{"compound": "In₄NAs₃", "space_group": "P3m1", "system": "at 4.5 GPa", "method": "LDA", "volume [Å³ per atom]": 22.9}
{"compound": "Na₂CdHfSe₂Te₂", "space_group": "Fmm2", "method": "PBEsol", "lowest optical phonon at the zone centre (negative if imaginary) [cm⁻¹]": 30.89}
{"compound": "Mg₃ZnBi", "space_group": "P2₁/m", "method": "r2SCAN", "shear modulus [GPa]": 16.7, "Young's modulus [GPa]": 44.2, "Poisson ratio": 0.33, "density [g/cm³]": 5.02, "hydrostatic bulk modulus [GPa]": 41.5, "universal anisotropy index": 1.0}
{"compound": "Ba2Pd4Ge3Bi", "space_group": "P-4m2", "method": "r2SCAN", "absorption of a small sphere in water (400 to 700 nm) [μm²/μm³]": 29, "absorption of a small sphere in water (700 to 1350 nm) [μm²/μm³]": 5.2}
{"compound": "glaserite-type Cs₃NaMo₂O₈", "method": "r2SCAN", "field gradient Vzz (Na) [×10²¹ V/m²]": -0.36, "field gradient's asymmetry (Na)": 0.00, "quadrupole coupling size (Na) [MHz]": 0.916, "highest NQR line (Na) [MHz]": 0.458, "field gradient Vzz (Mo) [×10²¹ V/m²]": -2.22, "field gradient's asymmetry (Mo)": 0.00}
{"compound": "ZnZrN", "space_group": "I4/mmm", "method": "r2SCAN", "density [g/cm³]": 6.57, "energy above competing phases [meV/atom]": 346, "cohesive energy [eV/atom]": 4.94, "states at Fermi level [per eV per atom]": 0.40}
{"compound": "NiRh₄Ir", "space_group": "C2/c", "method": "r2SCAN + SOC", "magnetic anisotropy constant [MJ/m³]": 0.57, "magnetic anisotropy energy [meV per magnetic atom]": 0.095, "magnetic anisotropy field [T]": 4.0, "magnetic hardness parameter": 2.38, "bound on the energy product [kJ/m³]": 25, "spin magnetisation [T]": 0.35}
{"compound": "MnRuSn₄", "space_group": "I422", "method": "MACE-MPA-0 (machine-learned potential)", "highest zone-centre vibration of the computed cell [cm⁻¹]": 184.1, "energy of mixing from MnSn2 and RuSn2 in the I4/mcm structure [meV/atom]": -30.77}
{"compound": "gallium vanadate (GaVO₄)", "space_group": "Cmcm", "system": "(110) facet, 9.2 Å film", "method": "SOGGA", "remark": "doubtful: it includes the strain energy of another functional's geometry", "surface energy [J/m²]": 2.05}
{"compound": "Pt6Cu5Si", "space_group": "Immm", "method": "r2SCAN", "unscreened plasma energy of free electrons [eV]": 5.88, "least unscreened plasma energy over polarisations [eV]": 5.38, "plasmonic quality −ε1/ε2 at 633 nm": 0.20, "sunlight absorbed by an opaque piece [%]": 35, "daylight through a 10 nm film [%]": 23, "width of hyperbolic range [eV]": 0.00}
{"compound": "BiNiIO₆", "space_group": "P3̄1c", "system": "temperature: 300, mass of: Bi, mass: 45.0", "method": "Boltzmann equation in r2SCAN+U, with Bi's mass set to 45", "remark": "without scattering by spins", "mean lattice thermal conductivity at 300 K by the Boltzmann equation in r2SCAN+U, with one element's mass changed [W/(m K)]": 6.43, "lattice thermal conductivity in its best direction at 300 K by the Boltzmann equation in r2SCAN+U, with one element's mass changed [W/(m K)]": 7.01, "lattice thermal conductivity in its worst direction at 300 K by the Boltzmann equation in r2SCAN+U, with one element's mass changed [W/(m K)]": 5.27, "ratio of the best direction's lattice thermal conductivity to the worst's at 300 K by the Boltzmann equation in r2SCAN+U, with one element's mass changed": 1.33, "mean lattice thermal conductivity with one isotope of each element at 300 K by the Boltzmann equation in r2SCAN+U, with one element's mass changed [W/(m K)]": 6.45, "lattice thermal conductivity along a at 300 K by the Boltzmann equation in r2SCAN+U, with one element's mass changed [W/(m K)]": 7.01}
{"compound": "Na2MgZn2Se4", "space_group": "C2/m", "method": "r2SCAN", "mean Bader basin volume (Na) [Å³]": 10.5, "mean Bader basin volume (Mg) [Å³]": 6.3, "mean Bader basin volume (Zn) [Å³]": 13.7, "mean Bader basin volume (Se) [Å³]": 37.4}
{"compound": "Sr₂ZnGe₂OS₆", "space_group": "P4̄2₁m", "system": "valence-band holes", "method": "HSE06 + SOC", "highest power factor over relaxation time (300 K) [×10¹⁰ W/(m K² s)]": 16, "highest power factor over relaxation time (600 K) [×10¹⁰ W/(m K² s)]": 20, "highest power factor over relaxation time (900 K) [×10¹⁰ W/(m K² s)]": 20}
{"compound": "Ag₂HgSiSe₃S", "space_group": "Cm", "method": "r2SCAN+rVV10", "mean Bader basin volume (Ag) [Å³]": 22.2, "mean Bader basin volume (Hg) [Å³]": 26.0, "mean Bader basin volume (Si) [Å³]": 8.0, "mean Bader basin volume (Se) [Å³]": 29.5, "mean Bader basin volume (S) [Å³]": 26.9}
{"compound": "Zr₂GeC MAX phase", "space_group": "P6₃/mmc", "method": "r2SCAN", "field gradient Vzz (Zr) [×10²¹ V/m²]": 1.11, "field gradient's asymmetry (Zr)": 0.00, "quadrupole coupling size (Zr) [MHz]": 4.72, "highest NQR line (Zr) [MHz]": 1.42, "field gradient Vzz (Ge) [×10²¹ V/m²]": -21.7, "field gradient's asymmetry (Ge)": 0.00}
{"compound": "Mn2Fe", "space_group": "C2/c", "system": "(001) surface, 9.8 Å film", "method": "vdW-DF-cx", "work function [eV]": 4.86}